According to DFT-r2SCAN, Al1 Ti1 [No. 194] has a bulk elastic modulus of 113 GPa. Measurements on Al1 Ti1 (γ, P4/mmm) find a bulk modulus of 111 GPa. According to r²SCAN0, sodium metasilicate [No. 36] has a magnetic moment of 0.00 μB/atom. At the DFT-r2SCAN level, Ca1 P2 Tc2 [No. 139] shows a ρ_calc of 5.98 g/cm^3, an energy above the lowest-energy combination of other phases of -34 meV per atom, an E_coh per atom of 5.13 eV per atom and a D(EF) of 0.64 per eV per atom. According to DFT-r2SCAN, As1 In3 P2 [No. 119] has a cell volume per atom of 26.6 Å^3/atom. According to DFT-HSE06, N2 Nd1 Pr1 [No. 166] (remark: 4f levels left out) has a calculated energy gap of 0.54 eV. At the r²SCAN+rVV10 level, TlTiNbO5 [P21/m] shows a ρ_calc of 5.95 g/cm^3, an energy above the lowest-energy combination of other phases of 20 meV per atom and an E_coh per atom of 6.26 eV per atom. According to r²SCAN+rVV10, N1 Nb2 S2 [No. 194] has a cell volume per atom of 15.6 Å^3/atom. According to r²SCAN+rVV10, Ag1 Lu1 O1 Se1 [No. 129] has a ρ_calc of 9.02 g/cm^3, an energy above the lowest-energy combination of other phases of 57 meV per atom and an E_coh per atom of 5.45 eV per atom. At the DFT-PBE level, B12 Na2 Nb3 [No. 166] shows a shear modulus of elasticity of 89 GPa and a Young's modulus (Y) of 224 GPa. At the DFT-r2SCAN level, LiLa2NiO6 [R-3] shows a ρ_calc of 6.58 g/cm^3, an energy above the lowest-energy combination of other phases of 39 meV per atom, an E_coh per atom of 5.61 eV per atom and a D(EF) of 0.59 per eV per atom. At the DFT-PBEsol level, lithium zirconium nitride [No. 164] (biaxial ε∥ = -0.8%, (0001) plane) shows a polycrystalline longitudinal sound velocity of 8.280 km s⁻¹, a speed of sound (shear waves, polycrystal) of 5.215 km s⁻¹ and a Debye temperature (elastic) of 797.1 K. According to HSEsol, Br5 La1 Rb2 [No. 62] has a magnetic moment of 0.00 μB/atom. According to TPSS, B1 Ga1 N1 P1 [No. 156] (biaxial ε∥ = +2.4%, (0001) plane) has an orientationally averaged effective hole mass (harmonic average) of 0.375 m₀, a ΔE vs. the undeformed cell of 15.78 meV per atom and an average in-plane stress (tensile positive) of 8.816 GPa. At the r²SCAN+rVV10 level, Cl2 Cu3 O10 [No. 166] (remark: the magnetic order is undecided) shows a magnetic moment of 0.20 μB/atom. According to r²SCAN+rVV10, Ni1 Si1 Th1 [No. 109] has a cell volume per atom of 19.2 Å^3/atom. According to r²SCAN+rVV10, Na2 P2 Sn1 [No. 36] has a ΔEf of -0.36 eV per atom.